First-principles data

crystal  symmetry  method  A({001})/A_total from the Wulff construction [%]
CdZnTe2  P-4m2  DFT (r2SCAN)  1